Formula  Space group  Functional  Plutonium site moment [Bohr magnetons]
Cs3Sr2PuO6  C2/m, monoclinic  r2SCAN+U  2.84